Simulation summary

crystal	functional	remark	hole barrier from the lower sheet into the upper [eV]
1L-PtTeSe/1L-ZrSSe	r2SCAN+rVV10 with HSE06 band edges	this method failed a lab check: barrier for holes	-0.619
1L-MoTeS/1L-MoS₂	r2SCAN+rVV10 with HSE06 band edges	this method failed a lab check: barrier for holes	-0.0142
1L-MoS₂/1L-BiI₃	r2SCAN+rVV10 with HSE06 band edges	this method failed a lab check: barrier for holes	-0.581
1L-W₀.₇₅Mo₀.₂₅Te₂/1L-HfSeS	r2SCAN+rVV10 with HSE06 band edges	unreliable, as it has next to no gap; this method failed a lab check: barrier for holes	-1.23
1L-GeI₂/1L-HfNBr	r2SCAN+rVV10 with HSE06 band edges	this method failed a lab check: barrier for holes	-0.749
1L-WTeS/1L-MoSeTe	r2SCAN+rVV10 with HSE06 band edges	this method failed a lab check: barrier for holes	0.951
1L-W₀.₅Mo₀.₅S₂/1L-MoSeS	r2SCAN+rVV10 with HSE06 band edges	this method failed a lab check: barrier for holes	-0.233
1L-ZrNCl/1L-phosphorene	r2SCAN+rVV10 with HSE06 band edges	this method failed a lab check: barrier for holes	2.026